First-principles data

According to r²SCAN with HSE06 band edges, As incorporated on the S sublattice (As_{S}) in tetragonal InPS4 [I-4] has a (0/+) CTL above the VBM of 0.88 eV, a (0/+) CTL below the CBM of 2.62 eV, a (-/0) CTL above the VBM of 1.91 eV and a (-/0) CTL below the CBM of 1.59 eV.
At the r2SCAN level, the (221) facet of cubic FeIr3 [Pm-3m] shows a surface energy γ of 2.58 J/m².
According to PBEsol, orthorhombic InGa3Al2N6 [C222] has a K0 of 182 GPa.
At the r²SCAN+U level, monoclinic K2CuUCl8 [P2/m] shows a principal EFG component Vzz at the K site of 1.13 ×10²¹ V/m², a K quadrupolar asymmetry parameter ηQ of 0.09, an absolute value of the nuclear quadrupole coupling constant of potassium of 1.65 MHz, a K NQR frequency ν_NQR (highest line) of 0.824 MHz, a principal EFG component Vzz at the Cu site of -4.93 ×10²¹ V/m² and a Cu quadrupolar asymmetry parameter ηQ of 0.03.
According to r2SCAN, tetragonal ScHf2Zn [I4/mmm] has a reflectance at 450 nm of 47 %, a reflectance at 550 nm of 53 %, a reflectance at 633 nm of 51 % and a reflectance at 650 nm of 51 %.
According to r²SCAN+rVV10, monoclinic CmBrCl2 [Pm] has an energy above hull (E_hull) of 7 meV per atom, an E_coh of 4.49 eV per atom, a mass density of 6.35 g/cm³, a M_tot of 0.00 μB per formula unit and a ΔEf with SOC of -2.406 eV per atom.
At the r2SCAN level, tetragonal Sc2MoIr5B2 [P4/mbm] shows a reflectance at 450 nm of 52 %, a reflectance at 550 nm of 54 %, a reflectance at 633 nm of 54 % and a reflectance at 650 nm of 54 %.
According to WC, trigonal Cd5ZnSSe5 [P3m1] (-3% (0001) biaxial strain, out-of-plane dimension fixed) has a calculated band-gap energy of 0.64 eV.
According to r²SCAN+rVV10, triclinic C15H10N2OS [P-1] has a density of states effective mass for electrons of 15 m₀, a 300 K effective density of conduction-band states NC of 1.5e+21 cm^-3, an energy difference between the first and second conduction bands of 0.00 eV, an effective hole mass of 4.2 m₀, a valence-band density-of-states effective mass of 8.4 m₀ and a hole effective density of states (Nv) at 300 K of 6.1e+20 cm^-3.
At the r2SCAN level, rhombohedral MgSnO3 (magnesium metastannate) [R3c] shows a lowest zone-centre optic mode frequency (negative when imaginary) of 194.8 cm⁻¹, an isotropic average of the lattice thermal conductivity tensor at 300 K of 17.73 W/(m K), a basal-plane (⊥ c) lattice thermal conductivity at T = 300 K of 16.45 W/(m K), a κL,c(300 K) of 20.30 W/(m K) and a Tr(κL)/3 at 300 K with zero isotopic mass variance of 18.20 W/(m K). Experimentally, MgSnO3 (phase not stated) has a thermal conductivity of 0.0761 W/(cm K) (317.3 K, bulk density 5.18 g/cm3, water absorption 0.26%) and a thermal conductivity of 0.0808 W/(cm K) (321.7 K, bulk density 5.18 g/cm3, water absorption 0.26%).
At the r²SCAN+rVV10 shifted to the HSE06 gap level, triclinic C22H16F6N4O8S2U [P-1] shows a n∞ of 1.75, a clamped-ion dielectric permittivity ε(∞) of 3.08, a refractive index at a wavelength of 589 nm of 1.80, an optical anisotropy Δn in the long-wavelength limit of 0.334, a birefringence at 589 nm of 0.390 and an Abbe's number of 21.
At the r2SCAN level, tetragonal Sc2MgIn2 [P4/mbm] shows a Drude plasma frequency of 3.25 eV, an rms Fermi velocity ⟨v_F²⟩^(1/2) of 3.84 ×10⁵ m/s, a product of electrical resistivity ρ and carrier mean free path λ of 18.8 ×10⁻¹⁶ Ω m², a lowest plasma frequency ωp of 2.98 eV, a Drude plasma energy (maximum over directions) of 3.74 eV and a ρλ along the most favorable axis of 13.5 ×10⁻¹⁶ Ω m².
At the r2SCAN level, cubic TiNiPdIn [F-43m] shows a reflectance at 450 nm of 50 %, a reflectance at 550 nm of 47 %, a reflectance at 633 nm of 51 % and a reflectance at 650 nm of 51 %.
At the HSE06 level, monoclinic C4H10CdCl4F6N2 [C2/c] shows a clamped-ion dielectric permittivity ε(∞) of 2.45, a refraction index of 1.56, a refractive index anisotropy (Δn) of 0.056, a normal-incidence reflectivity from ε∞ of 0.048 and an electronic polarisability of 25.0 Å³ per formula unit.
At the r²SCAN+rVV10 level, Pt(111) [Fm-3m] on a Nb2B3(010) [Cmcm] substrate shows a work of separation (WoS) of 5.30 J/m², a d_min (film–substrate) of 2.49 Å and a contact potential of 1.69 eV.
At the r²SCAN+rVV10 level, orthorhombic GaBi (gallium bismide) [Fmmm] shows an optical absorption per unit volume of a small spherical particle in water between 400 and 700 nm of 6.2 μm²/μm³ and an optical absorption per unit volume of a small spherical particle in water between 700 and 1350 nm of 1.6 μm²/μm³.
At the EAM (force field) level, orthorhombic PtCo3Pd [Imm2] shows a lowest zone-centre optic mode frequency (negative when imaginary) of 72.00 cm⁻¹.
At the r²SCAN+rVV10 with HSE06 band edges level, a Ba vacancy defect (Vac_{Ba}) in triclinic Ba2YAlSe5 [P-1] (Wyckoff position 2i (0.13, 0.48, 0.29)) (remark: further charges may be stable) shows an E_ZPL (electron capture, initial charge -1) of 1.70 eV, a structural relaxation energy after a defect of charge -1 captures an electron of 0.56 eV, a mean energy of the phonons coupled to electron capture by a center of charge -1 of 24 meV, a Huang–Rhys factor (lower bound) for electron capture in the -1 charge state of 23.2, a classical barrier for electron capture by multiphonon emission at a center of charge -1 of 0.58 eV and an emission maximum assuming radiative electron capture by a center of charge -1 of 1.14 eV.
At the r²SCAN+rVV10 level, K2S3(010) [Cmc21] on a HfZrO4(001) [P-1] [baddeleyite (001)] substrate shows a work of separation (WoS) of 0.946 J/m², a d_min (film–substrate) of 2.57 Å and an interface dipole potential step ΔV of -0.693 eV.
At the optB88-vdW level, tetragonal Mg2ZrIn [P4/mmm] shows a DOS near EF (about ±0.2 eV) of 0.711 states/eV per atom.
At the r²SCAN+rVV10 level, CuAu(101) in contact with Si2N2O(010) (remark: this method failed its lab check) shows an interfacial cleavage energy of 1.96 J/m², a work of adhesion (capped at twice the metal surface energy) of 1.96 J/m² and a contact angle θ of 67 °.
At the r²SCAN+rVV10 level, tetragonal Fr2CdBr2Cl2 [I4/mmm] shows an in-plane (ab) electron effective mass of 0.43 m₀ and an electron effective mass along the c axis of 0.53 m₀.
According to r²SCAN+rVV10, monoclinic Ba3Si4As6 [P21/m] has a b-axis hole mass mh,b of 0.38 m₀, a hole mass 8° off [10−1] of 0.77 m₀ and a hole mass 22° off the bc-plane normal of 1.1 m₀.
According to r²SCAN with HSE06 band edges, an Y self-interstitial (Y_{i}) in monoclinic KLiYF5 (potassium lithium yttrium fluoride) [P21/c] (under the most favorable growth conditions for the defect) (remark: further charges may be stable) has a formation energy at the VBM for charge state +2 of -10.70 eV, a formation energy at the VBM for charge state +1 of -3.83 eV and a formation energy at the VBM for charge state 0 of 4.20 eV.
According to r²SCAN shifted to the HSE06 gap, monoclinic Tl2Ti4O9 [C2/m] has a n∞ of 2.25, a clamped-ion dielectric permittivity ε(∞) of 5.06, a refractive index at a wavelength of 589 nm of 2.33, an optical anisotropy Δn in the long-wavelength limit of 0.101, a birefringence at 589 nm of 0.109 and an Abbe's number of 20.
At the r²SCAN+rVV10 level, trigonal SrAu2Te2 [P-3m1] shows an absorptive part of the interband relative permittivity at 0.5 eV of 13, an absorptive part of the interband relative permittivity at 0.75 eV of 9.7, an absorptive part of the interband relative permittivity at 1 eV of 7.0, an absorptive part of the interband relative permittivity at 1.25 eV of 5.7, an absorptive part of the interband relative permittivity at 1.5 eV of 4.9 and an absorptive part of the interband relative permittivity at 2 eV of 6.8.
According to r2SCAN, the (11-20) facet of hexagonal Hf5Sn3 [P63/mcm] has an electron work function of 4.58 eV.
At the HSE06 level, hexagonal Sc5Te3 [P63/mcm] shows a DOS near EF (about ±0.4 eV) of 0.625 states/eV per atom.
At the r²SCAN+rVV10 level, rhombohedral Rb4Ce3MnS8 [R-3m] shows a ΔEf of -1.86 eV per atom.
According to r2SCAN, trigonal BaZn2V2O8 [P-3] has an elastic stiffness C15 of -3.0 GPa.
According to PET-OMat-S (machine-learned potential), tetragonal TiWMn [I4mm] has a ΔEf of -0.17 eV per atom.
According to r2SCAN, La2CuGa3 [Pmm2] has a modulus of rigidity (G) of 29.4 GPa, an elastic modulus (E) of 77.2 GPa, a lateral contraction ratio ν of 0.32, a mass density of 6.51 g/cm³, a modulus of hydrostatic compression of 67.8 GPa and a universal anisotropy of 0.53.